crystal; symmetry; case; method; result; measured
Cu2HgGeTe2S2; Fmm2, orthorhombic; electrons in the conduction band; HSE06+SOC; "Seebeck coefficient (1e+18 cm⁻³ doping, 600 K) -353 μV/K; Seebeck coefficient (1e+19 cm⁻³ doping, 600 K) -219 μV/K; Seebeck coefficient (1e+20 cm⁻³ doping, 600 K) -85 μV/K"; -
Al2At3; I4_1/amd, tetragonal; lattice fixed to that of Tl2At3; DFT-HSE06; calculated E_gap 0.0 eV; -
Ca9Sn3N2; P-3m1; -; r²SCAN, with independent particles; "k (film, λ = 365 nm) 1.96; n (film, λ = 365 nm) 2.55"; -
La4SnGeN; Cmcm; -; DFT-r2SCAN; "plasma frequency 2.08 eV; √⟨v_F²⟩ 3.21 ×10⁵ m/s; product of electrical resistivity ρ and carrier mean free path λ 38.7 ×10⁻¹⁶ Ω m²; smallest intraband plasma frequency 1.51 eV; largest principal plasma frequency 2.42 eV; resistivity–mean free path product along the best axis 28.4 ×10⁻¹⁶ Ω m²"; -
PtCuIn4; P4/mmm, tetragonal; -; DFT-r2SCAN; "imaginary part of the dielectric constant due to interband transitions at 3 eV 9.3; imaginary part of the dielectric constant due to interband transitions at 5 eV 4.3"; -
cryolite (sodium hexafluoroaluminate); -; -; DFT-HSE06; "electronic dielectric constant 1.81; refr. index 1.34; birefringence magnitude 0.001; reflectance in the transparent region below the gap 0.022; αel 5.84 Å³ per formula unit"; refractive index 1.33 (at 500 nm), size of the birefringence 0.001 (cryolite, single crystal, at 589 nm)
Au2Zn2Sn; I4/mmm, tetragonal; -; DFT-r2SCAN; "zz component of the Sn electric-field-gradient tensor in its principal axis system 3.00 ×10²¹ V/m²; asymmetry parameter of the electric field gradient at Sn 0.00"; -
Mg2Ag7ZnSb2; Cmmm, orthorhombic; -; DFT-r2SCAN; "shortest Ag–Ag distance 2.84 Å; shortest Ag–Zn distance 2.85 Å; shortest Mg–Ag distance 2.86 Å; shortest Ag–Sb distance 2.89 Å"; -